DFT results

Calculations on hexagonal AgAlMg3PdY3 (P-6, No. 174) with SevenNet-0 (machine-learned potential) yield a volume of the conventional unit cell of 207.7 Å³ and a number of formula units Z of 1.

Calculations on trigonal CGe2Si (P3m1, No. 156) with PET-OMat-S (machine-learned potential) yield a volume of the conventional unit cell (8 atoms) of 146.5 Å³.

With GGA-PBEsol, we obtain for ferroelectric lithium metaniobate (R3c, No. 161) a volume of the conventional unit cell (hexagonal axes) of 315.6 Å³ and a number of atoms in the cell of 30.

Calculations on LiNbO3-type O3PbZn with r²SCAN yield a volume of the conventional unit cell (hexagonal axes) of 367.5 Å³, a number of atoms in the cell of 30 and a volume per atom of 12.25 Å³.

With r²SCAN, we obtain for CsCl-type RhZn a volume of the conventional unit cell (Z = 1) of 26.66 Å³ and a volume per atom of 13.33 Å³.

Calculations on triclinic zirconium molybdenum oxide ZrMoO5 (P-1, No. 2) with r2SCAN+rVV10 yield a volume of the conventional unit cell (70 atoms) of 850.5 Å³.

With GGA-PBEsol, we obtain for orthorhombic lithium yttrium gold phosphide LiYAuP2 (Pmmm, No. 47) a volume of the conventional unit cell (5 atoms) of 83.57 Å³.

With r²SCAN, we obtain for Ni5O6 (C2/m) a volume of the conventional unit cell (22 atoms) of 208.3 Å³ and a volume per atom of 9.470 Å³.

With PBE+U, we obtain for orthorhombic rubidium manganese iron fluoride Rb4MnFe3F12 (Cmmm, No. 65) a volume of the conventional unit cell (Z = 2) of 620.0 Å³.

With GGA-PBEsol, we obtain for monoclinic GaInLi2Se2Te2 (C2, No. 5) a volume of the conventional unit cell of 439.0 Å³ and a number of atoms in the cell of 16.

With PW91, we obtain for MgO (Fm-3m) a volume of the conventional unit cell (Z = 4) of 78.30 Å³.

With r²SCAN, we obtain for cubic tantalum rhodium antimonide Ta6RhSb (Pm-3, No. 200) a volume of the conventional unit cell of 141.8 Å³ and a number of atoms in the cell of 8.

With GGA-PBEsol, we obtain for trigonal yttrium silver telluride YAgTe2 (P3m1, No. 156) a volume of the conventional unit cell of 122.0 Å³, a number of formula units Z of 1 and a volume per atom of 30.49 Å³.

With r2SCAN+rVV10, we obtain for monoclinic gold neptunium bromide Au2NpBr6 (C2/c, No. 15) a volume of the conventional unit cell of 1150 Å³, a number of atoms in the cell of 36 and a volume per atom of 31.95 Å³.

Calculations on RuNiSi4 (P4/mmm) with MACE-MPA-0 (machine-learned potential) (remark: doubtful: it relaxed to a cell whose proportions differ from the given one's by over 8%) yield a volume of the conventional unit cell (6 atoms) of 86.14 Å³.

Calculations on Zr2TeSe3 (Cc) with r2SCAN+rVV10 yield a volume of the conventional unit cell of 672.5 Å³, a number of formula units Z of 4 and a volume per atom of 28.02 Å³.

Calculations on monoclinic Br6SbTl (C2/m, No. 12) with PET-MAD-S 1.6 (machine-learned potential) (remark: doubtful: it relaxed to a cell whose proportions differ from the given one's by over 8%) yield a volume of the conventional unit cell of 592.2 Å³ and a number of formula units Z of 2.

Calculations on orthorhombic indium aluminum arsenide InAl3As4 (Amm2, No. 38) with r²SCAN yield a volume of the conventional unit cell of 386.7 Å³ and a number of formula units Z of 2.

Calculations on cubic CdO6Ra2Se (Fm-3m, No. 225) with HSE yield a volume of the conventional unit cell (40 atoms) of 566.5 Å³.

With MACE-MPA-0 (machine-learned potential), we obtain for Mg2InGa3O8 (R-3m) a volume of the conventional unit cell (hexagonal axes, 42 atoms) of 477.3 Å³ and a volume per atom of 11.36 Å³.

Calculations on GaAlAsSb (Pmm2) with PET-OMAD-S (machine-learned potential) yield a volume of the conventional unit cell of 103.0 Å³ and a number of formula units Z of 1.

Calculations on CsLuI4 (I41/a) with HSEsol yield a volume of the conventional unit cell (Z = 4) of 1217 Å³ and a volume per atom of 50.69 Å³.

With r2SCAN+rVV10, we obtain for monoclinic zinc molybdenum oxide a volume of the conventional unit cell of 129.2 Å³, a number of formula units Z of 2 and a volume per atom of 10.77 Å³.

With r²SCAN, we obtain for trigonal scandium hafnium nitride ScHfN (P3m1, No. 156) a volume of the conventional unit cell (3 atoms) of 47.19 Å³.